DFT results

sanbornite (BaSi2O5), temperature: 300 K by DFT (r2SCAN) → median heat-carrier speed in the least thermally conductive direction 2.1 km s⁻¹, median lifetime of heat-carrying phonons along the direction of lowest thermal conductivity 10 ps
CaPO3 [P2_1/c], temperature: 300 K by DFT (r2SCAN) → median group velocity of heat-carrying phonons along the direction of highest thermal conductivity 2.4 km s⁻¹, median phonon scattering time for heat-carrying modes in the direction of best heat conduction 6.8 ps
VP4 [C2/c], temperature: 300 K by DFT (r2SCAN) → median group velocity of heat-carrying phonons along the direction of highest thermal conductivity 3.4 km s⁻¹, median phonon scattering time for heat-carrying modes in the direction of best heat conduction 17 ps
alpha-GaGeTe, temperature: 600 K by r2SCAN+rVV10 → median heat-carrier speed in the least thermally conductive direction 1.0 km s⁻¹, median lifetime of heat-carrying phonons along the direction of lowest thermal conductivity 60 ps
RbZn2(BO3)Br2 [R32], temperature: 300 K by DFT (r2SCAN) → median speed of heat-carrying phonons 1.4 km s⁻¹
ordered Cs0.5K0.5CaSb [P4mm], temperature: 300 K by r2SCAN+rVV10 → median heat-carrier speed in the least thermally conductive direction 1.1 km s⁻¹, median lifetime of heat-carrying phonons along the direction of lowest thermal conductivity 8.1 ps
BaCuScSe3 [Cmcm], temperature: 300 K by DFT (r2SCAN) → median heat-carrier speed in the least thermally conductive direction 1.7 km s⁻¹, median lifetime of heat-carrying phonons along the direction of lowest thermal conductivity 16 ps
MnPS3 [R-3], at 600 K by r2SCAN+rVV10 → median group velocity of heat-carrying phonons along the direction of highest thermal conductivity 2.9 km s⁻¹, median phonon scattering time for heat-carrying modes in the direction of best heat conduction 5.0 ps
CaMn8S16 [P-3m1], at 300 K by r2SCAN+rVV10 → median heat-carrier speed in the least thermally conductive direction 1.8 km s⁻¹, median lifetime of heat-carrying phonons along the direction of lowest thermal conductivity 25 ps
beta-Ge3N4 [P6_3/m], temperature: 600 K by DFT (r2SCAN) → median heat-carrier speed in the least thermally conductive direction 2.7 km s⁻¹, median lifetime of heat-carrying phonons along the direction of lowest thermal conductivity 13 ps
t-Te, temperature: 600 K by r2SCAN+rVV10 → median group velocity of heat-carrying phonons along the direction of highest thermal conductivity 1.4 km s⁻¹, median phonon scattering time for heat-carrying modes in the direction of best heat conduction 8.0 ps
YbHCl [P4/nmm], at 300 K by DFT (r2SCAN) → median heat-carrier speed in the least thermally conductive direction 1.4 km s⁻¹, median lifetime of heat-carrying phonons along the direction of lowest thermal conductivity 13 ps
As2TeSe2 [C2/m], temperature: 300 K by r2SCAN+rVV10 → median group velocity of heat-carrying phonons along the direction of highest thermal conductivity 1.4 km s⁻¹, median phonon scattering time for heat-carrying modes in the direction of best heat conduction 5.2 ps
K2ZnTe2 [Ibam], at 300 K by r2SCAN+rVV10 → median heat-carrier speed in the least thermally conductive direction 1.0 km s⁻¹, median lifetime of heat-carrying phonons along the direction of lowest thermal conductivity 13 ps
Ta2PdSe2S4 [C2/m], at 600 K by r2SCAN+rVV10 → median heat-carrier speed in the least thermally conductive direction 1.1 km s⁻¹, median lifetime of heat-carrying phonons along the direction of lowest thermal conductivity 40 ps
YN [P6_3/mmc], temperature: 300 K by DFT (r2SCAN) → median heat-carrier speed in the least thermally conductive direction 2.8 km s⁻¹, median lifetime of heat-carrying phonons along the direction of lowest thermal conductivity 33 ps
I-Cu2WSe4, temperature: 300 K by r2SCAN+rVV10 → median group velocity of heat-carrying phonons along the direction of highest thermal conductivity 1.3 km s⁻¹, median phonon scattering time for heat-carrying modes in the direction of best heat conduction 22 ps
PaOBr3 [C2/m], temperature: 300 K by r2SCAN+rVV10 → median group velocity of heat-carrying phonons along the direction of highest thermal conductivity 2.3 km s⁻¹, median phonon scattering time for heat-carrying modes in the direction of best heat conduction 1.6 ps
SrRuSbO6 [P312], temperature: 300 K by DFT (r2SCAN) → median group velocity of heat-carrying phonons along the direction of highest thermal conductivity 2.2 km s⁻¹, median phonon scattering time for heat-carrying modes in the direction of best heat conduction 12 ps
LuCuO3 [Pnma], temperature: 600 K by DFT (r2SCAN) → median group velocity of heat-carrying phonons along the direction of highest thermal conductivity 2.2 km s⁻¹, median phonon scattering time for heat-carrying modes in the direction of best heat conduction 3.4 ps
Sr2TiO3F2 [P4/nmm], temperature: 300 K by DFT (r2SCAN) → median heat-carrier speed in the least thermally conductive direction 2.7 km s⁻¹, median lifetime of heat-carrying phonons along the direction of lowest thermal conductivity 12 ps
alpha-Mg4B2S6O25, temperature: 600 K by DFT (r2SCAN) → median speed of heat-carrying phonons 3.8 km s⁻¹
YAu2(SO4)4 [C2/m], temperature: 600 K by DFT (r2SCAN) → median heat-carrier speed in the least thermally conductive direction 1.6 km s⁻¹, median lifetime of heat-carrying phonons along the direction of lowest thermal conductivity 3.7 ps
Li3TaO4 [C2/m], at 300 K by DFT (r2SCAN) → median group velocity of heat-carrying phonons along the direction of highest thermal conductivity 4.7 km s⁻¹, median phonon scattering time for heat-carrying modes in the direction of best heat conduction 2.5 ps